Computed values

Ti3IrO (Cmcm) / HSE06 / calculated band-gap energy: 0.00 eV
MoP2O7 (P21/c) / HSE06 / calculated band-gap energy: 2.03 eV
C13H12Br2N4OPb (P-1) / HSE06 / calculated band-gap energy: 3.06 eV
Sr5Sn2Te2 (Cmce) / HSE06 / calculated band-gap energy: 1.31 eV
C15 PuAl2 / PBEsol+SOC (remark: not the ground state) / calculated band-gap energy: 0.00 eV; vs measured: band gap = 0 eV (MgCu2 type, metallic, no gap)
Ag2AlBS4 (I-4) / an optimally tuned hybrid with spin-orbit coupling / calculated band-gap energy: 3.52 eV
KMnSb (P4/nmm) / HSE06 / calculated band-gap energy: 1.76 eV
ordered Nb2CSi0.5Sn0.5 (P-6m2) / r2SCAN / calculated band-gap energy: 0.00 eV
VReS4 (Pmma) / HSE06 / calculated band-gap energy: 1.10 eV
C15H10ClFO2S (P-1) / HSE06 / calculated band-gap energy: 3.36 eV
ordered Ba0.5Sr0.5Hf0.5Zr0.5O3 (F-43m) / HSE06 / calculated band-gap energy: 5.00 eV
ordered Mg0.5Cd0.25Zn0.25S (P3m1), P3m1 atomic arrangement with 20% mixed pairs / r²SCANh / calculated band-gap energy: 3.08 eV
FeIr4Zn2Ge (P4/mmm) / HSE06 / calculated band-gap energy: 0.00 eV
V2MoTe2Se4 (P3m1) / HSE06 / calculated band-gap energy: 0.00 eV
MgLaCuGa (F-43m) / MS2 / calculated band-gap energy: 0.00 eV
ordered AlP0.5Sb0.5 (R3m), at 2 GPa / PBEsol / calculated band-gap energy: 0.35 eV